First-principles data

Calculations on NaB2NbO6 in #148 with G0W0+BSE yield an exciton binding energy (lowest direct state) of 1.460 eV, a spectral position of the lowest-energy bright exciton of 4.701 eV and an index of refraction at 589 nm (excitons included) of 1.898.
Calculations on Cs4SrNp3O12 in Im-3m with r²SCAN yield an energy above the ground-state hull of 30 meV atom⁻¹, an E_coh of 5.43 eV atom⁻¹, a ρ of 7.29 g/cm³ and a formation enthalpy with spin-orbit coupling of -2.876 eV atom⁻¹.
Calculations on crystalline molybdenum on top of amorphous alumina with r²SCAN (remark: a learned potential made the glass) yield a metal work function after separation from the dielectric of 4.619 eV and an unrelaxed interfacial separation energy per unit area of 1.988 J/m2.
Calculations on La3MnGaS7 in P63 with r²SCAN shifted to the HSE06 gap yield an energy at which direct absorption first reaches 1 per micrometre of 3.14 eV, a computed offset of the absorption onset above the band gap of 0.10 eV, an energy at which direct absorption first reaches 10 per micrometre of 3.46 eV, an absorption coefficient at 589 nm from direct transitions of 0.00 per μm and a theoretical maximum power conversion efficiency of a 0.5 μm thick solar cell from direct absorption of 3.0 %.
With r²SCAN+rVV10 shifted to the HSE06 gap, we obtain for CdGaAlTeS3 in #1 a principal index of refraction at λ = 589 nm with vibration direction 26° from c of 2.52, a refractive index for 589 nm light polarised at an angle of 13° to the a-axis of 2.53 and a refractive index n at 24° from [010] (λ = 589 nm) of 2.58.
Calculations on Ba2MgAg4In3 in #115 with r²SCAN yield a plasma energy of 4.03 eV, an rms band velocity at the Fermi level of 4.86 ×10⁵ m/s, a ρ0 × λ of 15.9 ×10⁻¹⁶ Ω m², an ωp,min of 3.73 eV, a Drude plasma energy (maximum over directions) of 4.17 eV and a figure of merit ρλ along the optimal transport axis of 14.1 ×10⁻¹⁶ Ω m².
Calculations on Ti2Ni2Sn in #136 with r²SCAN yield a wavenumber shift per unit pressure of the highest-lying mode of 2.8 cm-1/GPa, a mode Grüneisen parameter of the highest-frequency phonon of 1.58, a min. Grüneisen γ (modes ≥ 50 cm-1) of 1.05 and a bulk modulus B of 157 GPa.
Calculations on the 121Sb Mössbauer resonance in BaAuSbSe3 in #11 with r²SCAN+rVV10 yield an isomer shift at Sb nuclei (InSb standard) of -8.31 mm/s, a Sb quadrupole coupling constant of 2.61 mm/s, a zz component of the Sb electric-field-gradient tensor in its principal axis system of -5.95 ×10²¹ V/m² and an electric field gradient asymmetry η at the antimony nucleus of 0.28.
With r²SCAN with HSE06 band edges, we obtain for a Cl(O) center in Nb2O2(SO4)3 in #33 (4a position with (x, y, z) = (0.12, 0.65, 0.23)) (remark: further charges may be stable) a (0/+) thermodynamic transition level above the valence band edge of 3.47 eV and a (0/+) thermodynamic transition level below the conduction band edge of 1.28 eV.
With r²SCAN, we obtain for PbAlO(AsO4) in #15 a formation energy from the elements of -1.97 eV atom⁻¹.
Calculations on ScTi2P in #63 with r²SCAN yield an imaginary dielectric function ε2 (interband only) at 3 eV of 14 and an imaginary dielectric function ε2 (interband only) at 5 eV of 8.1.
Calculations on Sc2MgS in #166 with r²SCAN yield a scandium 3d occupation number per atom of 2.1, a barycentre of the filled part of the Sc 3d band referenced to the Fermi energy of -1.94 eV, a sulfur 3p occupation number per atom of 4.7 and a barycentre of the filled part of the S 3p band referenced to the Fermi energy of -5.45 eV.